DFT results

Cs2KPa3S8 [No. 8] was studied in r²SCAN+rVV10, where its volume equals 34.2 Å3/atom.